{"compound": "avicennite (Tl₂O₃)", "method": "LAK", "unit cell volume (80 atoms) [Å³]": 1242}
{"compound": "Sn₂Si₃Ge₅", "space_group": "I4̄m2", "method": "LAK", "cell volume V (20 atoms) [Å³]": 504.9}
{"compound": "PdIr₇Co₂₄Sc₁₆", "space_group": "C2/m", "method": "r²SCAN", "cell volume V [Å³]": 1383, "number of atoms in the cell": 96}
{"compound": "Cd₂SI₂", "space_group": "P3m1", "method": "r2SCAN+D3", "volume of the unit cell (5 atoms) [Å³]": 157.6}
{"compound": "Pt₂CuTi₃", "space_group": "P4/mmm", "method": "r2SCAN+SOC", "conventional cell volume [Å³]": 89.25, "number of formula units Z": 1}
{"compound": "SrCaHfZrO6", "space_group": "F-43m", "method": "GGA-PBE", "unit cell volume [Å³]": 567.7, "number of atoms in the cell": 40, "volume per atom [Å³]": 14.19}
{"compound": "Hg₂CuAs₂O₈", "space_group": "P1̄", "method": "r²SCAN", "remark": "doubtful: two programs disagree under PBEsol", "unit cell volume (Z = 1) [Å³]": 188.2, "volume per atom [Å³]": 14.47}
{"compound": "Mg₂Na₃SbSe₆", "space_group": "C2/m", "method": "r²SCAN", "unit cell volume [Å³]": 559.2, "number of formula units Z": 2}
{"compound": "Sr6SnGeO2", "space_group": "Imm2", "method": "MACE-MPA-0 (machine-learned potential)", "unit-cell volume [Å³]": 532.8, "number of formula units Z": 2}
{"compound": "MgMn3SeTe3", "space_group": "C2", "method": "GGA-PBEsol", "unit cell volume (16 atoms) [Å³]": 451.2, "volume per atom [Å³]": 28.20}
{"compound": "InNaK₂Br₆", "space_group": "P2₁/c", "method": "r²SCAN", "cell volume V (20 atoms) [Å³]": 637.0}
{"compound": "hexagonal GaP", "method": "r²SCAN", "unit cell volume (4 atoms) [Å³]": 80.89}
{"compound": "KSnFI2", "space_group": "P21/m", "method": "LDA", "cell volume V (10 atoms) [Å³]": 293.7, "volume per atom [Å³]": 29.37}
{"compound": "Cs3Co2O5", "space_group": "C2/m", "method": "r²SCAN", "unit-cell volume (Z = 2) [Å³]": 404.4, "volume per atom [Å³]": 20.22}
{"compound": "In₄Nb₂Ca", "space_group": "I4/mmm", "method": "r2SCAN+rVV10", "unit cell volume (Z = 2) [Å³]": 308.2}
{"compound": "RbBSe₃", "space_group": "P2₁/c", "method": "PET-OMAD-S (machine-learned potential)", "unit cell volume [Å³]": 530.1, "number of formula units Z": 4}
{"compound": "Ti₂CaBaO₆", "space_group": "Fm3̄m", "method": "GGA-PBEsol", "cell volume V [Å³]": 482.0, "number of atoms in the cell": 40}
{"compound": "ellisite (Tl₃AsS₃)", "space_group": "R3m", "method": "PET-OMAD-S (machine-learned potential)", "cell volume (hexagonal axes, Z = 3) [Å³]": 536.3}
{"compound": "BiAgCa₂Te₄", "space_group": "P2/m", "method": "LDA", "unit cell volume [Å³]": 234.2, "number of atoms in the cell": 8}
{"compound": "RuLaBa₂O₆", "space_group": "Fm3̄m", "method": "SevenNet-l3i5 (machine-learned potential)", "remark": "not the ground state", "unit-cell volume (40 atoms) [Å³]": 648.1}
{"compound": "Y₂MgSiO₆", "space_group": "R3̄", "method": "r2SCAN+rVV10", "volume of the unit cell (hexagonal axes) [Å³]": 304.7, "number of formula units Z": 3}
{"compound": "ZnMgPb₂S₄", "space_group": "Pmmm", "method": "r²SCAN", "cell volume [Å³]": 178.9, "number of atoms in the cell": 8, "volume per atom [Å³]": 22.36}
{"compound": "AgCsTe", "space_group": "P6̄m2", "method": "LDA", "cell volume [Å³]": 102.9, "number of atoms in the cell": 3}
{"compound": "In5GaP5As", "space_group": "Pmm2", "method": "r²SCAN", "unit cell volume [Å³]": 302.6, "number of atoms in the cell": 12}